The Nd_{Zn} defect in Zn2TeSe (space group P3m1, #156) (on the 1a site, fractional coordinates 0, 0, 0) was studied in r2SCAN+rVV10 with HSE06 band edges (remark: 4f levels left out), where its transition level ε(+1/0) measured from the VBM equals 1.48 eV and its transition level ε(+1/0) measured down from the CBM equals 0.02 eV. The Al_{Be} defect in HgBeS2 (space group I-42d, #122) was studied in DD-RSH-CAM, where its transition level ε(+1/0) measured from the VBM equals 2.83 eV and its transition level ε(+1/0) measured down from the CBM equals 0.02 eV. Within DFT (r2SCAN), the Hf_{Ta} defect in amorphous TaO (atomic ratio Ta:O = 28.6:71.4) (site average) (remark: the same calculation in HSE06 failed its lab check; a learned potential made the glass) is found to have a transition level ε(0/−1) measured from the VBM of 0.23 eV and a transition level ε(−1/−2) measured from the VBM of 3.81 eV. Within DFT (r2SCAN), the Cl_{i}–S_{Si} complex in diamond cubic Si (space group Fd-3m, #227) is found to have a transition level ε(+1/0) measured from the VBM of 0.65 eV. Within hybrid DFT (HSE06), the W_{V} defect in Ba3V2O8 (space group R-3m, #166) is found to have a transition level ε(+1/0) measured from the VBM of 4.40 eV, a transition level ε(+1/0) measured down from the CBM of 0.98 eV, a transition level ε(0/−1) measured from the VBM of 5.27 eV and a transition level ε(0/−1) measured down from the CBM of 0.11 eV. The Sb_{Te} defect in Ba2P2TeO9 (space group P-1, #2) was studied in r2SCAN with HSE06 band edges, where its transition level ε(0/−1) measured from the VBM equals 2.02 eV and its transition level ε(0/−1) measured down from the CBM equals 3.14 eV. Within r2SCAN with HSE06 band edges, the Va_{In} defect in c-In2O3 (24d site (0.28, 0, 0.25)) (remark: further charges may be stable) is found to have a transition level ε(+3/+2) measured from the VBM of 0.06 eV, a transition level ε(+3/+2) measured down from the CBM of 2.54 eV, a transition level ε(+2/+1) measured from the VBM of 0.99 eV, a transition level ε(+2/+1) measured down from the CBM of 1.61 eV, a transition level ε(+1/0) measured from the VBM of 1.22 eV and a transition level ε(+1/0) measured down from the CBM of 1.38 eV. The C_{O}–C_{Al} complex in α-Al2O3 (space group R-3c, #167) was studied in DFT (r2SCAN) (remark: C_Al–C_O(+5) may not be converged; the host may rearrange around C_Al–C_O(+4); the host may rearrange around C_Al–C_O(+5); a level of C_Al–C_O may be missing), where its transition level ε(+5/+4) measured from the VBM equals 0.28 eV. Ca on Ga's site next to a vacancy of Ga in β-Ga2O3 (space group C2/m) was studied in DFT (r2SCAN) (remark: Ca_Ga–v_Ga(+3) can rearrange into a lower defect; the host may rearrange around Ca_Ga–v_Ga(+3); Ca_Ga–v_Ga(0) can rearrange into a lower defect; Ca_Ga–v_Ga can rearrange into a lower defect), where its transition level ε(+3/0) measured from the VBM equals -0.57 eV. Within hybrid DFT (HSE06), the F_{Te} defect in Cu2MgSiTeSe3 (space group Cm, #8) is found to have a transition level ε(+1/−1) measured from the VBM of 1.24 eV and a transition level ε(+1/−1) measured down from the CBM of 0.54 eV. Within r2SCAN with HSE06 band edges, the Va_{S} defect in Cu2MgSiSe2S2 (space group Fmm2, #42) is found to have a transition level ε(+2/0) measured from the VBM of 0.61 eV, a transition level ε(+2/0) measured down from the CBM of 1.79 eV, a transition level ε(0/−1) measured from the VBM of 1.82 eV, a transition level ε(0/−1) measured down from the CBM of 0.59 eV, a transition level ε(−1/−2) measured from the VBM of 2.08 eV and a transition level ε(−1/−2) measured down from the CBM of 0.32 eV. The Va_{H} defect in C2H6O2 (space group P2_12_12_1, #19) (on the 4a site, fractional coordinates 0.12, 0.12, 0.32) was studied in hybrid DFT (HSE06), where its transition level ε(+1/0) measured from the VBM equals 3.49 eV, its transition level ε(+1/0) measured down from the CBM equals 3.94 eV, its transition level ε(0/−1) measured from the VBM equals 5.60 eV and its transition level ε(0/−1) measured down from the CBM equals 1.84 eV. Within r2SCAN with HSE06 band edges, antisite vanadium on the Cu sublattice in Cu3VSe4 (space group P-43m, #215) (remark: further charges may be stable) is found to have a transition level ε(+1/0) measured from the VBM of 0.70 eV, a transition level ε(+1/0) measured down from the CBM of 1.03 eV, a transition level ε(0/−1) measured from the VBM of 1.40 eV and a transition level ε(0/−1) measured down from the CBM of 0.34 eV. Within r2SCAN with HSE06 band edges, the Va_{Zn} defect in Zn3BeS4 (space group I-42m, #121) (on the 2a site, fractional coordinates 0, 0, 0) is found to have a transition level ε(−1/−2) measured from the VBM of 1.42 eV and a transition level ε(−1/−2) measured down from the CBM of 2.58 eV. Within r2SCAN with HSE06 band edges, Bi vacancy in AgBiSCl2 (space group Cmcm) is found to have a transition level ε(−2/−3) measured from the VBM of 0.51 eV and a transition level ε(−2/−3) measured down from the CBM of 1.45 eV. The N_{Te} defect in Cu2ZrTe3 (space group C2/m, #12) (Wyck. 4i, x/a = 0.08, y/b = 0, z/c = 0.82) was studied in hybrid DFT (HSE06), where its transition level ε(0/−1) measured from the VBM equals 0.02 eV and its transition level ε(0/−1) measured down from the CBM equals 0.28 eV. Within hybrid DFT (HSE06), the N_{Zn} defect in β-NaFeO2-type ZnGeN2 is found to have a transition level ε(+3/+2) measured from the VBM of 0.42 eV, a transition level ε(+3/+2) measured down from the CBM of 2.84 eV, a transition level ε(+2/+1) measured from the VBM of 0.68 eV and a transition level ε(+2/+1) measured down from the CBM of 2.57 eV. The Va_{O} defect in AgTeO3 (space group P2_1/m, #11) (4f position, fractional coordinates 0.26, 0.06, 0.72) was studied in hybrid DFT (HSE06), where its transition level ε(0/−2) measured from the VBM equals 1.80 eV and its transition level ε(0/−2) measured down from the CBM equals 0.89 eV. Interstitial O in MoTeO6 (space group R-3) was studied in DD-RSH-CAM, where its transition level ε(+2/+1) measured from the VBM equals 1.84 eV and its transition level ε(+2/+1) measured down from the CBM equals 1.62 eV. The Va_{Te} defect in MgZnTe2 (space group I-42d, #122) was studied in r2SCAN+rVV10 with HSE06 band edges (remark: further charges may be stable), where its transition level ε(+2/0) measured from the VBM equals 1.30 eV, its transition level ε(+2/0) measured down from the CBM equals 1.49 eV, its transition level ε(0/−1) measured from the VBM equals 2.01 eV, its transition level ε(0/−1) measured down from the CBM equals 0.78 eV, its transition level ε(−1/−2) measured from the VBM equals 2.08 eV and its transition level ε(−1/−2) measured down from the CBM equals 0.71 eV. The F_{Se} defect in Ag2CdGeTe2Se2 (space group C2, #5) was studied in r2SCAN+rVV10 with HSE06 band edges, where its transition level ε(+1/−1) measured from the VBM equals 0.55 eV and its transition level ε(+1/−1) measured down from the CBM equals 0.25 eV. Within hybrid DFT (HSE06), the Cl_{O} defect in As2SO6 (space group P2_12_12, #18) (Wyckoff position 4c at (0.12, 0.09, 0.37)) is found to have a transition level ε(+1/−1) measured from the VBM of 2.56 eV and a transition level ε(+1/−1) measured down from the CBM of 3.24 eV. The Se_{In} defect in amorphous InGaZnO (atomic ratio In:Ga:Zn:O = 14.3:14.3:14.3:57.1) (site average) was studied in hybrid DFT (HSE06) (remark: this method failed its lab check; a learned potential made the glass; often metastable), where its transition level ε(+1/0) measured from the VBM equals 3.32 eV and its transition level ε(+1/0) measured down from the CBM equals -0.63 eV. Within hybrid DFT (HSE06), the In_{Cu} defect in CuIn2PS2 (space group I-4m2, #119) (remark: further charges may be stable) is found to have a transition level ε(+2/+1) measured from the VBM of 0.93 eV, a transition level ε(+2/+1) measured down from the CBM of 0.04 eV, a transition level ε(+1/0) measured from the VBM of 0.97 eV and a transition level ε(+1/0) measured down from the CBM of 0.01 eV. The Eu_{Ca} defect in Ca3AsN (space group Pnma, #62) (Wyckoff position 4c at (0.01, 0.25, 0.04)) was studied in hybrid DFT (HSE06) (remark: further charges may be stable), where its transition level ε(+1/0) measured from the VBM equals 0.75 eV and its transition level ε(+1/0) measured down from the CBM equals 0.96 eV. Sn on Bi's site in Bi2W2O9 (space group Pbcn) was studied in r2SCAN with HSE06 band edges, where its transition level ε(+1/−1) measured from the VBM equals 2.33 eV and its transition level ε(+1/−1) measured down from the CBM equals 1.23 eV. Within r2SCAN with HSE06 band edges, the F_{Se} defect in Cu2HgSiSe3S (space group Cm, #8) (on the 2a site, fractional coordinates 0.64, 0, 0.21) is found to have a transition level ε(+1/−1) measured from the VBM of 0.89 eV and a transition level ε(+1/−1) measured down from the CBM of 0.19 eV. The Va_{O} defect in double perovskite Ba2TmNbO6 was studied in DD-RSH-CAM (remark: further charges may be stable; 4f levels left out), where its transition level ε(+2/+1) measured from the VBM equals 4.09 eV, its transition level ε(+2/+1) measured down from the CBM equals 1.53 eV, its transition level ε(+1/0) measured from the VBM equals 4.87 eV and its transition level ε(+1/0) measured down from the CBM equals 0.75 eV. The Si_{Ga} defect in Sr5Ga6O14 (space group P2_1/c, #14) (Wyckoff position 4e at (0.39, 0.06, 0.21)) was studied in hybrid DFT (HSE06), where its transition level ε(+1/0) measured from the VBM equals 4.72 eV and its transition level ε(+1/0) measured down from the CBM equals 0.04 eV. Within hybrid DFT (HSE06), the Zn_{Cu} defect in Cu2MgSiTe4 (space group I-42m, #121) (remark: further charges may be stable) is found to have a transition level ε(+1/0) measured from the VBM of 1.52 eV and a transition level ε(+1/0) measured down from the CBM of 0.04 eV. Within DD-RSH-CAM, the S_{Ge} defect in Ge2SiS4 (space group P2_1/c, #14) (Wyckoff position 4e at (0.03, 0.17, 0.28)) is found to have a transition level ε(+2/0) measured from the VBM of 0.70 eV, a transition level ε(+2/0) measured down from the CBM of 2.69 eV, a transition level ε(0/−2) measured from the VBM of 1.74 eV and a transition level ε(0/−2) measured down from the CBM of 1.65 eV. The Zr_{Tm} defect in Tm4O4(BO3)Cl (space group P2_1/c, #14) (Wyckoff position 4e at (0.07, 0.62, 0.41)) was studied in hybrid DFT (HSE06) (remark: 4f levels left out), where its transition level ε(+1/0) measured from the VBM equals 5.30 eV, its transition level ε(+1/0) measured down from the CBM equals 1.24 eV, its transition level ε(0/−1) measured from the VBM equals 5.71 eV, its transition level ε(0/−1) measured down from the CBM equals 0.82 eV, its transition level ε(−1/−2) measured from the VBM equals 6.03 eV and its transition level ε(−1/−2) measured down from the CBM equals 0.50 eV.